Within r²SCAN, Ag3Pd4Mg (I4/mmm, No. 139) is found to have a density of states at the Fermi level of 0.33 per eV per atom.